Simulation summary

compound & symmetry & method & result \\
\hline
PbTa3S6 & P63/mcm & r2SCAN & maximum ρλ over the transport axes 549 ×10⁻¹⁶ Ω m² \\
Ca2CoPtO6 & P-1, No. 2 & r2SCAN+U & maximum ρλ over the transport axes 107 ×10⁻¹⁶ Ω m² \\
La2RhS & Cmcm, No. 63 & r2SCAN+rVV10 & maximum ρλ over the transport axes 106 ×10⁻¹⁶ Ω m² \\
La3Ru2Pd2Ge4 & Immm, No. 71 & r2SCAN & maximum ρλ over the transport axes 29.2 ×10⁻¹⁶ Ω m² \\
La3Zn4Al2 & C2/m, No. 12 & r2SCAN & maximum ρλ over the transport axes 32.3 ×10⁻¹⁶ Ω m²; charge-current spin polarization Pj 25 % \\
La2NiPt3As4 & P-4m2, No. 115 & r2SCAN & maximum ρλ over the transport axes 64.4 ×10⁻¹⁶ Ω m² \\
HfRh & Immm, No. 71 & r2SCAN & maximum ρλ over the transport axes 34.9 ×10⁻¹⁶ Ω m² \\
Mg2PdCu & P4/mmm, No. 123 & r2SCAN & maximum ρλ over the transport axes 8.64 ×10⁻¹⁶ Ω m² \\
LaPtP & I41md, No. 109 & r2SCAN & maximum ρλ over the transport axes 59.5 ×10⁻¹⁶ Ω m² \\
Ni3AgZn4 & R-3m, No. 166 & r2SCAN & maximum ρλ over the transport axes 8.63 ×10⁻¹⁶ Ω m² \\
La7Ni5In6Ge3 & P-6, No. 174 & r2SCAN & maximum ρλ over the transport axes 83.1 ×10⁻¹⁶ Ω m² \\
VNiPd & Pmmn, No. 59 & r2SCAN & maximum ρλ over the transport axes 36.8 ×10⁻¹⁶ Ω m² \\
Mn2AgZn9 & P4/mmm & r2SCAN & maximum ρλ over the transport axes 20.4 ×10⁻¹⁶ Ω m² \\
Cu2PdSiS4 & I-42m, No. 121 & r2SCAN & maximum ρλ over the transport axes 51.8 ×10⁻¹⁶ Ω m² \\
SrAu3Al4 & P4/mmm & r2SCAN & maximum ρλ over the transport axes 21.9 ×10⁻¹⁶ Ω m² \\
YSn2Bi & P4/mmm, No. 123 & r2SCAN+rVV10 & maximum ρλ over the transport axes 15.8 ×10⁻¹⁶ Ω m² \\
Cu3Au & Pmmn, No. 59 & r2SCAN & maximum ρλ over the transport axes 9.68 ×10⁻¹⁶ Ω m² \\
NiSbAs & P2/m & r2SCAN & maximum ρλ over the transport axes 22.4 ×10⁻¹⁶ Ω m² \\
TmCu2Si2 & I4/mmm, No. 139 & r2SCAN & maximum ρλ over the transport axes 17.8 ×10⁻¹⁶ Ω m² \\
Ti3C2O & C2/m, No. 12 & r2SCAN & maximum ρλ over the transport axes 14.4 ×10⁻¹⁶ Ω m² \\
NbRuSi & Pnma & r2SCAN & maximum ρλ over the transport axes 22.9 ×10⁻¹⁶ Ω m² \\
Sc2Pt3Al9 & C2/c, No. 15 & r2SCAN & maximum ρλ over the transport axes 74.1 ×10⁻¹⁶ Ω m²; charge-current spin polarization Pj 69 % \\
SrMg2Cu2 & C2/m & r2SCAN & maximum ρλ over the transport axes 18.3 ×10⁻¹⁶ Ω m² \\
RhPt12Ga3 & P4/mmm & r2SCAN & maximum ρλ over the transport axes 17.3 ×10⁻¹⁶ Ω m²; charge-current spin polarization Pj -8 % \\
Pd5Pt2Cu4 & C2/m, No. 12 & r2SCAN & maximum ρλ over the transport axes 17.2 ×10⁻¹⁶ Ω m² \\
IrPtGe2 & Pmc21 & r2SCAN & maximum ρλ over the transport axes 50.3 ×10⁻¹⁶ Ω m² \\
Ni2PtGe & I4/mcm, No. 140 & r2SCAN & maximum ρλ over the transport axes 32.2 ×10⁻¹⁶ Ω m² \\
CeNiSnH & Pnma, No. 62 & r2SCAN & maximum ρλ over the transport axes 46.9 ×10⁻¹⁶ Ω m² \\
Hf2TaRh5 & Pbam & r2SCAN & maximum ρλ over the transport axes 33.6 ×10⁻¹⁶ Ω m² \\
Pu2Ru2CP2 & C2/m, No. 12 & r2SCAN & maximum ρλ over the transport axes 49.0 ×10⁻¹⁶ Ω m² \\
HfTaIr2 & P4/mmm, No. 123 & r2SCAN & maximum ρλ over the transport axes 11.1 ×10⁻¹⁶ Ω m² \\
YCoPdSi2 & I-4m2, No. 119 & r2SCAN & maximum ρλ over the transport axes 23.6 ×10⁻¹⁶ Ω m² \\